Calculated properties

KNa$_2$YBr$_3$Cl$_3$ (P1)
functional: r2SCAN
unit cell volume: 305.4 Å³
number of formula units Z: 1
volume per atom: 30.54 Å³

Ba6Te3SeI2 (C2/m)
functional: r2SCAN+rVV10
cell volume V (Z = 2): 989.0 Å³

GdYO$_3$ (P3m1)
functional: LDA
unit cell volume: 65.97 Å³
number of formula units Z: 1

BiPdTe (P3m1)
functional: vdW-DF-cx
unit cell volume (3 atoms): 75.72 Å³

CsCuBr$_3$ (C222$_1$)
functional: r2SCAN+U+rVV10
unit cell volume: 1198 Å³
number of atoms in the cell: 40

fcc Ag
functional: r2SCAN
unit-cell volume: 69.20 Å³
number of atoms in the cell: 4

Ba$_3$SrO$_4$ (Pm$\bar{3}$m)
functional: TM
unit cell volume: 162.1 Å³
number of formula units Z: 1
volume per atom: 20.27 Å³

RbGeI$_3$ (Pna2$_1$)
functional: r2SCAN+rVV10
cell volume (Z = 4): 812.8 Å³

CaNiOS (Cmc2$_1$)
functional: HSE06
remark: doubtful: it relaxed to a cell whose proportions differ from the given one's by over 8%
volume of the unit cell (Z = 4): 254.3 Å³
volume per atom: 15.89 Å³

beta-tin Ge
functional: PBE
conventional cell volume (4 atoms): 77.16 Å³

ScCoB$_2$ (Pnma)
functional: r2SCAN
conventional cell volume: 160.3 Å³
number of atoms in the cell: 16

Ti$_5$CuAl$_4$ (P4/mmm)
functional: r2SCAN
cell volume V (Z = 1): 156.5 Å³